Simulation summary

Task: estimate the r2SCAN+rVV10 result for As2F2O6Si [P-3].
Answer: total spin moment per formula unit 0.00 μB

Task: estimate the GGA-PBE result for Ag2O [P3121].
Answer: total magnetization per formula unit 0.00 μ_B

Q: What does r²SCAN give for CsF20In3NO2Sc3 [P-1]?
A: The magnetic moment is 0.00 μB/formula unit.

Q: What does r2SCAN+rVV10 give for CdZnTe2 [I-42d]?
A: The net magnetisation is 0.00 μB per formula unit.

Q: What does r²SCAN give for O9V3Zr [C2/c] (remark: the magnetic order is undecided)?
A: The magnetic moment is 1.00 μB/formula unit.

Task: estimate the r²SCAN result for Mg4ZnS5 [I4/m].
Answer: magnetic moment 0.00 μB per formula unit

Q: What does HSE give for AlGeO4Tl [Pna21]?
A: The total spin moment is 0.00 μB/formula unit.

Task: estimate the r²SCAN result for BaH(NH2) [C2/m].
Answer: net magnetic moment 0.00 μB/formula unit

Task: estimate the OFR2 result for L12 MnNi3 [Pm-3m].
Answer: magnetic moment 5.04 μB per formula unit

Task: estimate the r2SCAN+rVV10 result for rock-salt LaTe [Fm-3m].
Answer: total magnetization per formula unit 0.00 μ_B

Q: What does HSE06+D3(BJ) give for Br3ClIr [Cc] (remark: other calculations of this phase find no net moment)?
A: The total spin moment per formula unit is 1.0 μB.

Q: What does r²SCAN give for copper(II) hexafluorozirconate [P-31c] (remark: another spin order may be lower)?
A: The total magnetic moment is 1.00 μB per formula unit.